Computed values

Y2TeS in R-3m; PBEsol; cell volume V (hexagonal axes) 288.8 Å³; number of formula units Z 3
Ba3SrMn4O12 in P-3m1; SevenNet-l3i5 (machine-learned potential) (remark: not the ground state); cell volume V 264.2 Å³; number of formula units Z 1
rutile-type manganese difluoride; SevenNet-l3i5 (machine-learned potential); cell volume V (6 atoms) 82.74 Å³
lithium chloride in P6_3/mmc; PBE; cell volume V (4 atoms) 72.00 Å³
ScGe2GaTe5 in P3m1; rVV10; cell volume V (Z = 1) 266.7 Å³
aluminium tantalate in F-43m; r2SCAN+D3(BJ)-ATM; cell volume V 564.4 Å³; number of formula units Z 4; volume per atom 23.52 Å³
In3Sn in Pmmn; MACE-MPA-0 (machine-learned potential); cell volume V 219.9 Å³; number of formula units Z 2
mercury(I) tungstate in C2/c; r2SCAN+rVV10; cell volume V (28 atoms) 446.0 Å³; volume per atom 15.93 Å³
Cs2LaYO4 in P2/m; SCAN+rVV10; cell volume V 156.4 Å³; number of formula units Z 1; volume per atom 19.55 Å³
CuSc6S4 in Cmcm; r2SCAN; cell volume V 817.1 Å³; number of formula units Z 4
NbCo3NiAg in Cc; PBEsol; cell volume V (Z = 4) 292.6 Å³
CsNaGeF6 in C2; PET-MAD-S 1.6+D3(BJ) (machine-learned potential); cell volume V (Z = 2) 334.0 Å³; volume per atom 18.56 Å³
Sr2ZnSi in P2_1/m; r2SCAN; cell volume V (Z = 2) 236.1 Å³
cadmium metal in Fm-3m; MACE-MPA-0 (machine-learned potential); cell volume V (4 atoms) 90.52 Å³; volume per atom 22.63 Å³
MgZr2Rh3 in Cmmm; r2SCAN; cell volume V 201.7 Å³; number of atoms in the cell 12
half-Heusler LiAlSi; r2SCAN; cell volume V 208.7 Å³; number of formula units Z 4
MgZnSe2 in P3m1; PBEsol+D3; cell volume V 96.95 Å³; number of formula units Z 1
WTi3C4 in I4/mmm; PET-OMat-S (machine-learned potential); cell volume V (Z = 2) 163.1 Å³
Sr2Ag2IrO6 in C2/m; r2SCAN; cell volume V (Z = 2) 395.8 Å³
ordered PtSn0.75Si0.25S in P1; OFR2; cell volume V 222.2 Å³; number of atoms in the cell 12
CsYTe3O8 in R-3; r2SCAN; cell volume V (hexagonal axes) 1360 Å³; number of formula units Z 6; volume per atom 17.44 Å³
Mg3Zn4O7 in R3m; PBE; cell volume V (hexagonal axes) 517.3 Å³; number of atoms in the cell 42
Y4TiF16 in P-1; r2SCAN+rVV10; cell volume V 1123 Å³; number of atoms in the cell 84
caesium iodide in P6_3/mmc; r2SCAN; cell volume V (4 atoms) 295.0 Å³; volume per atom 73.74 Å³
Sc4CSeS2 in Cccm; PBEsol; cell volume V 535.3 Å³; number of atoms in the cell 32
Co3NbN4 in P-43m; r2SCAN; cell volume V (Z = 1) 89.28 Å³; volume per atom 11.16 Å³
LaMg3Ag2 in P6/mmm; r2SCAN+rVV10; cell volume V 137.0 Å³; number of formula units Z 1
Ra2LaSbO6 in R-3; PET-MAD-S 1.6 (machine-learned potential); cell volume V (hexagonal axes) 504.5 Å³; number of formula units Z 3
manganese(III) oxyhydroxide in Cmc2_1; r2SCAN+U+rVV10; cell volume V (16 atoms) 146.1 Å³
LuRh2 Laves phase; PBEsol; cell volume V (24 atoms) 400.8 Å³
RbLiCdO2 in C2/m; r2SCAN; cell volume V 324.6 Å³; number of atoms in the cell 20
RbPtPaSe3 in Cmcm; r2SCAN+rVV10; cell volume V (Z = 4) 637.9 Å³; volume per atom 26.58 Å³